tetragonal AgIrMg2 in P4/mmm
functional: r²SCAN
Im ε_inter at ħω = 3 eV: 11
Im ε_inter at ħω = 5 eV: 4.0

VNi5 in C2/m
functional: GGA-PBEsol
cell volume per atom: 10.6 Å³ per atom

orthorhombic ordered TlSe0.5S0.5 in Fmmm
functional: r²SCAN+rVV10 shifted to the HSE06 gap
theoretical blueshift of the absorption onset from the bandgap: 0.93 eV
photon energy hν at the 10 per micron onset of direct absorption: 2.08 eV
linear absorption coefficient (direct transitions, 589 nm): 11 per μm
ideal solar cell efficiency η (thickness L = 0.5 μm, direct absorption): 10.1 %

amorphous Se-Te-As (34 at.% Te and 19 at.% As, balance Se)
functional: r²SCAN+rVV10
density: 4.921 g/cm³
Young's modulus E: 15.836 GPa
mean coordination number (MCN): 2.270
average bond distance: 2.553 Å

B19′ TiNi, +1% uniaxial strain along [100]
functional: GGA-PBEsol
lowest q = 0 optical phonon frequency ν_opt (minus sign if imaginary): 153.8 cm-1

triclinic C14H22CuN4 in P-1
functional: HSE06+D3(BJ)
remark: doubtful: the cell isn't fully relaxed
net spin moment: 0.02 μB per atom

monoclinic Tl2Cd3Sb3 in C2/m
functional: r²SCAN+rVV10
n(Cd 4d) per atom summed over filled states: 10
normalized first moment of the occupied Cd 4d projected density of states about the VBM: -8.97 eV
n(Tl 6s) per atom summed over filled states: 1.9
normalized first moment of the occupied Tl 6s projected density of states about the VBM: -5.51 eV
n(Tl 6p) per atom summed over filled states: 1.4
n(Sb 5s) per atom summed over filled states: 1.7

orthorhombic Mo3C2 in Cmcm
functional: rev-vdW-DF2
remark: doubtful: it includes the strain energy of another functional's geometry
ΔEf: -0.10 eV per atom
experiment: Mo3C2 (phase not stated): formation enthalpy -64 kJ/mol, or -0.133 eV/atom

orthorhombic In2Ag3Ba in Cmcm
functional: r²SCAN
width of the hyperbolic region: 0.00 eV
mean imaginary part of the interband dielectric function from 800 to 2500 nm: 42

NbTeSe in P63mc
functional: r²SCAN
spectral bandwidth of optical hyperbolicity: 0.25 eV
chroma: 9
lightness index L*: 69
a* value: -9
b*: 4
minimum plasma energy over polarizations: 1.52 eV

cubic BiRhY in F-43m
functional: r²SCAN
n(Y 4d) per atom summed over filled states: 1.9
normalized first moment of the occupied Y 4d projected density of states about EF: -2.00 eV
n(Rh 4d) per atom summed over filled states: 8.5
normalized first moment of the occupied Rh 4d projected density of states about EF: -1.90 eV
n(Bi 6s) per atom summed over filled states: 1.6
normalized first moment of the occupied Bi 6s projected density of states about EF: -10.93 eV

orthorhombic Ga8Ag3Y3 in Immm
functional: r²SCAN
optical dielectric constant (real part, 633 nm): 0.89
dielectric loss factor ε″ at 633 nm wavelength: 33

monoclinic USc2Na3Se6 in C2/m
functional: r²SCAN
energy above hull (E_hull): 13 meV per atom
cohesive energy of the solid: 4.41 eV per atom
density: 4.93 g/cm³
E_form (SOC): -1.742 eV per atom

TiVMoCu in F-43m
functional: MACE-MPA-0 (machine-learned potential)
longitudinal sound velocity vl (polycrystalline): 5.453 km s⁻¹
aggregate shear-wave velocity VS: 2.593 km s⁻¹
Debye temperature from elastic constants: 358.3 K

Ni21Zn2B20 in I4/mmm
functional: r²SCAN
volume-normalised absorption cross-section of a small spherical particle in water over 400–700 nm: 16 μm²/μm³
volume-normalised absorption cross-section of a small spherical particle in water over 700–1350 nm: 6.7 μm²/μm³

orthorhombic TaSi in Cmcm
functional: GGA-PBEsol
cell volume per atom: 15.0 Å³ per atom

trigonal CdMg2O3 in P-3m1
functional: perturbation theory (r²SCAN)
ε_inf specified in the AMSET settings: 3.8

orthorhombic NiBeMg5S8 in Immm
functional: r²SCAN
remark: doubtful
CBM effective mass: 0.51 m0

amorphous Ti56Al44 oxide
functional: r²SCAN+rVV10
remark: a learned potential made the glass
ε∞: 4.31
static relative permittivity: 17.6

monoclinic ordered HfGe0.5Si1.5 in C2
functional: r²SCAN
ΔEf: -0.46 eV per atom

orthorhombic InAgCa4N2 in Amm2
functional: r²SCAN
CIELAB lightness L*: 70
CIELAB a*: 0.00
b* (CIELAB color): 5
chroma C*: 5

triclinic SbI3Cl8 in P-1
functional: r²SCAN+rVV10 shifted to the HSE06 gap
theoretical blueshift of the absorption onset from the bandgap: 0.07 eV
linear absorption coefficient (direct transitions, 589 nm): 0.00 per μm
ideal solar cell efficiency η (thickness L = 0.5 μm, direct absorption): 15.9 %

tetragonal GaAg4 in I4/m
functional: r²SCAN
bare Drude plasma energy: 7.83 eV
minimum unscreened plasma energy over polarizations: 7.76 eV
plasmonic figure of merit −ε′/ε″ at 633 nm: 1.8
solar absorptance at zero transmittance: 18 %
T_lum (film thickness 10 nm): 35 %
width of the hyperbolic region: 0.00 eV

orthorhombic ordered CdSe0.75S0.25 in Pmn2_1
functional: r²SCAN+rVV10
hydrostatic pressure coefficient of the energy gap: 41.7 meV/GPa
theoretical hydrostatic deformation potential of the gap (dE_g/dlnV): -2.34 eV
theoretical derivative of the smallest direct gap with respect to ln V: -2.34 eV
bulk modulus: 56.1 GPa

monoclinic SnHgCu2Te2S2(001) surface in C2, terminated by a half-occupied layer of Hg over Te
functional: r²SCAN+rVV10
direction-averaged surface stress (tensile positive): 0.5 N/m

CaSiN2 in Pna21
functional: HSE
theoretical band gap: 4.81 eV
experiment: CaSiN2 (orthorhombic, Pbca): optical gap 4.16 eV (approximate value, diffuse reflection spectrum)

orthorhombic CoMgCuO4 in Imma
functional: r²SCAN+U shifted to the HSE06 gap
theoretical blueshift of the absorption onset from the bandgap: 0.29 eV
photon energy hν at the 10 per micron onset of direct absorption: 3.03 eV
linear absorption coefficient (direct transitions, 589 nm): 0.00 per μm
ideal solar cell efficiency η (thickness L = 0.5 μm, direct absorption): 9.7 %

tetragonal Zn3Li2Ge3O4N4 in P-4
functional: HSE
cell volume per atom: 11.1 Å³ per atom

orthorhombic TaBa3As3O in Pnma, germanium dopant on an arsenic site
functional: r²SCAN+rVV10, against HSE06's band edges
acceptor level position above Ev: 0.78 eV
distance of the deepest charge transition level from the closer band edge: 0.78 eV

tetragonal ZrSrSb in P4/nmm
functional: r²SCAN+rVV10
Bader volume averaged over Sr sites: 21.3 Å³
Bader volume averaged over Zr sites: 22.1 Å³
Bader volume averaged over Sb sites: 43.9 Å³

4H-SiC in P63mc, Al on Si's site next to Cl on C's site
functional: HSE
net spin moment at charge +2: 0 μ_B
net spin moment at charge +1: 1 μ_B
net spin moment at charge 0: 0 μ_B
net spin moment at charge -1: 1 μ_B
net spin moment at charge -2: 0 μ_B

trigonal Sr3Te2S(10-12) surface in P-3m1, terminated by Sr3Te2S over Sr3Te2S, from the bulk band edges
functional: HSE
valence band maximum below the vacuum level: 4.71 eV